DFT results

According to DFT (r2SCAN), tetragonal Co3NbTi4 [P4/mmm] (remark: doubtful: the cells may be in different spin or electronic states, so their differences needn't come from the stated change) has a lowest zone-center optical phonon frequency (negative if imaginary) of 90.78 cm-1.
At the r²SCAN+rVV10 level, Ta2Te (2L) (remark: this method failed a lab check: work of separation) shows a separation work of 0.526 J m-2.
At the DD-RSH-CAM with spin-orbit coupling level, monoclinic Ga19P7Se13 [Cm] shows a calculated band gap E_g of 1.82 eV.
At the hybrid DFT (HSE06) level, CsRbAsP2 [Fmmm] shows a calculated band gap E_g of 1.21 eV.
According to r²SCAN+D3(BJ), trigonal Zr3Se4Te2 [P3m1] has a lowest zone-center optical phonon frequency (negative if imaginary) of 20.17 cm-1.
According to DFT (r2SCAN), monoclinic TiLi2O3 has a Ti–O nearest-neighbor distance of 1.95 Å and a Li–O nearest-neighbor distance of 2.03 Å.
At the vdW-DF level, the (100) surface of Au3In4Sn2 [I-4m2] (9.3 Å film) shows an average DOS within approximately ±0.2 eV of the Fermi level of 0.427 states/eV per atom.
According to DFT (r2SCAN), tetragonal Al2Ru2Sc [P4/mbm] (remark: elastically unstable) has a density ρ of 6.60 g cm⁻³.
At the DFT (r2SCAN) level, CuAu-type InMg shows a formation energy from the elements of -0.14 eV atom⁻¹.
According to DFT (r2SCAN), cubic CdMg3Te4 [P-43m] has a one-dimensional root-mean-square displacement of magnesium at 0 K of 6.3 pm, a one-dimensional root-mean-square displacement of magnesium at 300 K of 13.8 pm, a one-dimensional root-mean-square displacement of cadmium at 0 K of 4.8 pm, a one-dimensional root-mean-square displacement of cadmium at 300 K of 14.6 pm, a one-dimensional root-mean-square displacement of tellurium at 0 K of 4.4 pm and a one-dimensional root-mean-square displacement of tellurium at 300 K of 12.6 pm.
According to DFT (r2SCAN), full-Heusler ZrCo2Si has a shear modulus μ of 83 GPa and a modulus of elasticity of 218 GPa.
According to hybrid DFT (HSE06), a random alloy of Gd2Si0.125Ge0.875O5 [P21/c] has a calculated band gap E_g of 5.72 eV.